With DFT (PBE), we obtain for fcc indium metal a unit cell volume (4 atoms) of 110.6 Å³. With HSE06 hybrid DFT, we obtain for germanium(IV) sulfide [I4/mcm] a unit cell volume of 230.0 Å³, a number of atoms in the cell of 12 and a volume per atom of 19.17 Å³.